Computed values

ZnCd5Te6 [P31m] by DFT-r2SCAN => cell volume V (12 atoms) 408.7 Å³
RuGe2 [I4/mcm] by r2SCAN-L => cell volume V (12 atoms) 189.4 Å³, volume per atom 15.78 Å³
C2ILu3 [P-3m1] by DFT-PBE => cell volume V 117.1 Å³, number of atoms in the cell 6
NO3Ti3 [Pm-3m] by r2SCAN+rVV10 => cell volume V (7 atoms) 69.09 Å³
Al24SrTi7 [P4/mmm] by DFT-r2SCAN => cell volume V (Z = 1) 524.5 Å³
GaN4ScY2 [Pmmm] by DFT-r2SCAN => cell volume V 102.6 Å³, number of formula units Z 1
S6SnTaTi [R3] by rVV10 => cell volume V (hexagonal axes) 593.1 Å³, number of atoms in the cell 27, volume per atom 21.97 Å³
KFeNiAs2 [P4/nmm] by DFT-r2SCAN => cell volume V (10 atoms) 209.2 Å³
LaPdSn2Si [I4mm] by r2SCAN+rVV10+SOC => cell volume V 226.8 Å³, number of formula units Z 2
GeMo2O8Sn [Imm2] by DFT-HSE06 (remark: not the ground state) => cell volume V 263.3 Å³, number of formula units Z 2
Ni3Sn-type LaAl3 [P63/mmc] by MACE-MPA-0 (a learned potential that was trained on PBE), at its own relaxed structure and not DFT's => cell volume V (Z = 2) 177.2 Å³
BiClI2O6 [P-1] by vdW-DF3-opt2 => cell volume V 205.6 Å³, number of atoms in the cell 10
Br5ClCs2PbSn [Amm2] by DFT-PBE => cell volume V 836.4 Å³, number of atoms in the cell 20
FeTiV3Zr [R3m] by HSE03 => cell volume V (hexagonal axes) 265.2 Å³, number of formula units Z 3
Ba7Mn6O20Pb [Cm] by r2SCAN+U => cell volume V (68 atoms) 953.4 Å³, volume per atom 14.02 Å³
CdHgSe2 [Cm] by r2SCAN+SOC => cell volume V 464.8 Å³, number of formula units Z 4
zinc metaborate [C2/c] by DFT-r2SCAN => cell volume V (28 atoms) 224.3 Å³, volume per atom 8.010 Å³
MoNb [Pm-3m] by MS2 => cell volume V 33.39 Å³, number of atoms in the cell 2
Br6CsInSn2 [Pmn21] by r2SCAN+rVV10 => cell volume V 714.6 Å³, number of formula units Z 2, volume per atom 35.73 Å³
BaRb2S4Zn2 [C2/m] by DFT (LDA) => cell volume V (Z = 2) 483.2 Å³
CoCsH3K [C2/m] by DFT-r2SCAN => cell volume V 695.8 Å³, number of formula units Z 4
BaInSi2Y3 [P21/c] by DFT-r2SCAN => cell volume V (Z = 10) 1974 Å³
OSb2Sr4 [I4mm] by DFT-PBEsol => cell volume V (Z = 2) 416.0 Å³
Al8C2OS7 [Cm] by MACE-MPA-0+D3(BJ) (machine-learned potential) => cell volume V 656.8 Å³, number of atoms in the cell 36
TaNb2Se4 [C2/m] by DFT-r2SCAN => cell volume V 282.1 Å³, number of formula units Z 2
Au3In2Pd [P3m1] by DFT-PBEsol => cell volume V 111.8 Å³, number of formula units Z 1
BiO3Tl3 [R3m] by rev-vdW-DF2 => cell volume V (hexagonal axes, 21 atoms) 439.5 Å³
GeS2Sc2Te2 [I-4m2] by DFT-PBEsol => cell volume V (Z = 2) 329.9 Å³
CsRh40Te8 [P4/mmm] by r2SCAN+rVV10 => cell volume V 944.7 Å³, number of formula units Z 1
Bi2Hg3 [Pn-3m] by MACE-MPA-0 (machine-learned potential) => cell volume V 363.2 Å³, number of atoms in the cell 10
HfZrNbSb [I4/mmm] by SOGGA => cell volume V (Z = 4) 321.2 Å³
CsNaTiO3 [Cmcm] by r2SCAN+rVV10 => cell volume V (Z = 4) 371.5 Å³, volume per atom 15.48 Å³